Computed values

We ran GGA-PBEsol on RbHTeO₃ (space group P1, triclinic) and found that its unit-cell volume is 110.5 Å³ and its number of formula units Z is 1.

When Ca₁₂EuSr (space group R-3, rhombohedral) is calculated with r²SCAN, the unit-cell volume (hexagonal axes, Z = 3) is 1847 Å³.

We ran r²SCAN on Pt₃Ti₂LiAs₃ (space group Cm, monoclinic) and found that its unit-cell volume (Z = 4) is 631.4 Å³.

We ran r²SCAN on Ga₂AlAs₃ (space group Cm, monoclinic) and found that its unit-cell volume (12 atoms) is 273.6 Å³ and its volume per atom is 22.80 Å³.

We ran PET-OMat-S (machine-learned potential) on InAl₂Co₆Zr₃ (space group Immm, orthorhombic) and found that its unit-cell volume (24 atoms) is 346.7 Å³ and its volume per atom is 14.45 Å³.

We ran HSE06 on åkermanite-type MnBa₂Ge₂O₇ and found that its unit-cell volume is 402.2 Å³ and its number of formula units Z is 2.

We ran GGA-PBEsol on OsLa₂O₅ (space group I4/m, tetragonal) and found that its unit-cell volume is 472.0 Å³, its number of atoms in the cell is 32 and its volume per atom is 14.75 Å³.

When matlockite-type PbBrF is calculated with r²SCAN, the unit-cell volume (6 atoms) is 135.2 Å³.

When AgCuGe₄N₆ (space group Amm2, orthorhombic) is calculated with rev-vdW-DF2, the unit-cell volume (Z = 4) is 603.2 Å³ and the volume per atom is 12.57 Å³.

When MgCN2 (space group R-3m) is calculated with r2SCAN+rVV10, the unit-cell volume (hexagonal axes) is 129.1 Å³, the number of formula units Z is 3 and the volume per atom is 10.76 Å³.

We ran GGA-PBEsol on InAlSb2 (space group F-43m) and found that its unit-cell volume (64 atoms) is 2040 Å³ and its volume per atom is 31.87 Å³.

When HfTi2AlB (space group P4/mmm) is calculated with PET-MAD-S 1.6 (machine-learned potential), the unit-cell volume is 82.10 Å³ and the number of formula units Z is 1.

When AgPdSrBa (space group C2, monoclinic) is calculated with HSE06, the unit-cell volume (8 atoms) is 257.6 Å³ and the volume per atom is 32.19 Å³.

When ZrPbCO (space group P3m1, trigonal) is calculated with rev-vdW-DF2, the unit-cell volume (Z = 1) is 75.85 Å³.

We ran r²SCAN on Be3Zn2SiP2 (space group Imm2) and found that its unit-cell volume is 238.6 Å³, its number of atoms in the cell is 16 and its volume per atom is 14.91 Å³.

When wurtzite GaN is calculated with r²SCAN, the unit-cell volume (Z = 2) is 45.48 Å³.

We ran r2SCAN+U on Cm₂MoO₆ (space group P2₁2₁2₁, orthorhombic) and found that its unit-cell volume is 491.8 Å³, its number of atoms in the cell is 36 and its volume per atom is 13.66 Å³.

We ran HISS on AgPt₂Pd₂Sr (space group Imm2, orthorhombic) and found that its unit-cell volume (Z = 2) is 222.0 Å³.

When VLi₃S₃Se (space group R3m, rhombohedral) is calculated with HSE06, the unit-cell volume (hexagonal axes) is 648.6 Å³, the number of atoms in the cell is 24 and the volume per atom is 27.02 Å³.

When CuZn₂As (space group Fm-3m, cubic) is calculated with r²SCAN, the unit-cell volume is 244.9 Å³ and the number of formula units Z is 4.

When YHCl (space group R-3m, rhombohedral) is calculated with r2SCAN+rVV10, the unit-cell volume (hexagonal axes, Z = 6) is 330.7 Å³.

When PbPdAg₂O₄ (space group I-4m2, tetragonal) is calculated with GGA-PBEsol, the unit-cell volume (Z = 2) is 213.6 Å³.

We ran r²SCAN on RuCoScP₂ (space group I-4m2, tetragonal) and found that its unit-cell volume (Z = 2) is 136.0 Å³.

When La4Zn2O (space group I4/mmm) is calculated with r²SCAN, the unit-cell volume (14 atoms) is 377.4 Å³.